First-principles data

NiSiSe3 [C2/m], at 300 K / r²SCAN+rVV10 / frequency below which heat is carried (50%): 66 cm-1 / frequency below which heat is carried (90%): 130 cm-1
triclinic Ag<sub>3</sub>Bi<sub>2</sub>NaNi<sub>4</sub>O<sub>24</sub>V<sub>6</sub> [P-1, triclinic] / r²SCAN+U / volume: 12.7 Å³/atom
tetragonal Ir<sub>5</sub>Nb<sub>4</sub>V [P4/mmm, tetragonal] / r²SCAN / sizes of spin moments (with spin-orbit coupling, V): 0.79 μB
hexagonal Al<sub>3</sub>RuY<sub>10</sub> [P6<sub>3</sub>/mmc, hexagonal] / r²SCAN / electrons outside the atoms per formula unit: 0.88
tetragonal CrMn<sub>2</sub>Ti [P4/mmm, tetragonal] / r²SCAN / absorption of a small sphere in water (400 to 700 nm): 15 μm²/μm³ / absorption of a small sphere in water (700 to 1350 nm): 7.6 μm²/μm³
hexagonal GeNb<sub>3</sub>S<sub>6</sub> [P6<sub>3</sub>/mcm, hexagonal] / r²SCAN / states at the Fermi level: 0.29 per eV per atom
orthorhombic C<sub>4</sub>Cl<sub>2</sub>N<sub>4</sub>S<sub>4</sub> [Pbca, orthorhombic] / r²SCAN+rVV10 / electrons per atom (filled shells, C 2p): 2.1 / band centre from the valence band top (filled shells, C 2p): -6.44 eV / electrons per atom (filled shells, N 2p): 3.2 / band centre from the valence band top (filled shells, N 2p): -4.73 eV / electrons per atom (filled shells, S 3p): 3.7 / band centre from the valence band top (filled shells, S 3p): -4.35 eV
rhombohedral NP<sub>3</sub>Sr<sub>6</sub> [R-3, rhombohedral] / r²SCAN+rVV10 / volume: 31.2 Å³/atom
monoclinic Ca<sub>2</sub>Cu<sub>3</sub>Ge<sub>2</sub> [C2/m, monoclinic] / r²SCAN (remark: metallic, and in good metals electrons carry most of the heat) / bulk over shear modulus: 1.83 / longitudinal sound speed: 4.75 km/s / transverse sound speed: 2.67 km/s / mean sound speed: 2.97 km/s / Debye temperature: 337 K / minimum lattice thermal conductivity: 0.81 W/(m K)
Pd2TeSe3 [C2/m] / r²SCAN+rVV10 / states at the Fermi level: 0.40 per eV per atom
trigonal AlGa<sub>4</sub>InP<sub>6</sub> [P3m1, trigonal] / HSE06 / electron effective mass: 0.38 m_e
cubic boron nitride (BN) [F-43m, cubic], C<sub>B</sub>-S<sub>N</sub> / HSE06 (remark: C_B–S_N can rearrange into a lower defect) / binding energy (positive if they attract) (Fermi level at the valence band's top): -0.57 eV / binding energy (positive if they attract) (Fermi level at mid-gap): -0.56 eV